| crystal | symmetry | method | remark | magnetic moment [μB per formula unit] |
|---|---|---|---|---|
| double perovskite NiMnSc₂O₆ | - | r²SCAN+U | - | 5.0 |
| In₂VCl₅ | Imm2 | r²SCAN+U+rVV10 | - | 2.0 |
| LiInSiTe₄ | P222₁ | r²SCAN+rVV10 | - | 0.00 |
| CoPt₆Ni₅ | Cmmm | r2SCAN meta-GGA | - | 8.90 |
| MnAu₅Al | P4/mmm | GGA-PBEsol | other calculations of this phase find no net moment | 4.55 |
| CeAgSi2 | Cmcm | GGA-PBEsol | - | 0.28 |
| Pb₇SeCl₁₂ | R3̄ | r²SCAN+rVV10 | - | 0.00 |
| Ta₄WMn | P4/mmm | r2SCAN meta-GGA | - | 0.00 |
| La₈Sc₇IrO₂₄ | P1̄ | HSE06 hybrid DFT | - | 0.00 |
| Ta₂RuB₂ | P4/mbm | r2SCAN meta-GGA | - | 0.00 |
| PuSbO₅ | C2/c | r²SCAN+U | - | 0.00 |
| Co₃Ga | Pm3̄m | SCAN+rVV10 | - | 4.37 |
| Sr₂Be₃Sc₂SiO₁₀ | R3m | r2SCAN meta-GGA | - | 0.00 |
| TlFe₂Cl₆ | C2 | r²SCAN+U+rVV10 | - | 0.00 |
| CsCl-type HfRh | - | r²SCAN+rVV10 | - | 0.00 |
| FeAsO4 | Cmcm | GGA-PBE | other calculations of this phase find no net moment | 4.88 |
| Hf₃Hg₄C₂ | P3̄m1 | r2SCAN meta-GGA | - | 0.00 |
| AgAuS | Pbcm | GGA-PBEsol | - | 0.00 |
| Al₃BN₄ | Cm | r2SCAN meta-GGA | - | 0.00 |
| Ag₈Zn₃Sc₄TiF₂₈ | Pm | r2SCAN meta-GGA | - | 0.00 |
| Sn₂MoSiO₆ | R3 | SCAN+rVV10 | another spin order may be lower | 2.0 |
| IrCo2Ni | P3m1 | GGA-PBE | another spin order may be lower | 4.44 |
| ZrRhGa | P6̄2m | r2SCAN meta-GGA | - | 0.00 |
| holmium oxytelluride | P3̄m1 | LAK | another spin order may be lower | 7.90 |